- Ti3Al2 (R-3m): r2SCAN total magnetic moment 1.49 μB per formula unit
- AlCrLa₂O₆ (P4/mmm): AM05 (remark: not the ground state) total spin moment 3.0 μB per formula unit
- ZnMn₃O₄ (R3̄m): PW91 (remark: another spin order may be lower) total magnetic moment 14.15 μB/formula unit
- Zr3Al3C5 (P63/mmc): r2SCAN net magnetic moment 0.00 μB per formula unit